crystal, space group, theory, remark, result
Pb₃SnS₄, Cmmm, PET-OMat-S (machine-learned potential), -, unit cell volume (Z = 2) 424.5 Å³; volume per atom 26.53 Å³
Cd₃S₂Te, I4̄m2, DFT-PBEsol, -, volume of the unit cell 329.7 Å³; number of formula units Z 2
post-aragonite BaCO₃, -, DFT (r2SCAN), -, conventional cell volume 133.0 Å³; number of formula units Z 2
InTe, R3m, r²SCAN+D3(BJ), -, "volume of the unit cell (hexagonal axes, Z = 6) 431.5 Å³"
Li₃UF₆, P2₁/m, r²SCAN+U, -, unit cell volume (20 atoms) 211.0 Å³
TiNb2MoO10, P21/m, rev-vdW-DF2, -, volume of the unit cell 383.9 Å³; number of formula units Z 2; volume per atom 13.71 Å³
CsCuZnSe2, Cmme, DFT (r2SCAN), -, unit-cell volume 553.5 Å³; number of formula units Z 4
Sc₃ZrN₄, I4/mmm, DFT (r2SCAN), -, volume of the unit cell (Z = 2) 184.2 Å³; volume per atom 11.51 Å³
WCo, P6₃/mmc, DFT-PBEsol, -, unit-cell volume (Z = 6) 152.9 Å³
Mg2CeCu9, P63/mmc, DFT (LDA), -, conventional cell volume 329.2 Å³; number of formula units Z 2
TiTaMo₄, Cmmm, DFT (r2SCAN), -, unit cell volume 191.9 Å³; number of atoms in the cell 12
Mg₃NiO₄, Pm3̄m, DFT-PBEsol, not the ground state, volume of the unit cell (Z = 1) 72.60 Å³
L12 YAl₃, Pm3̄m, PET-MAD-S 1.6 (machine-learned potential), -, conventional cell volume 76.78 Å³; number of atoms in the cell 4; volume per atom 19.20 Å³
Ti₂SiGe, P2₁/m, DFT-PBEsol, -, cell volume 240.8 Å³; number of formula units Z 4
SrGe₄O₉, P321, DFT (r2SCAN), -, conventional cell volume (42 atoms) 534.7 Å³
Mg26SnSe27, F-43m, HSEsol, -, unit cell volume 5672 Å³; number of atoms in the cell 216